| Formula | Symmetry | Theory | ΔHf [eV/atom] |
|---|---|---|---|
| NaScP2S6 | P-31c, no. 163 | r2SCAN | -1.0 |
| La2O2(SO4) | I-42m, no. 121 | r2SCAN | -2.9 |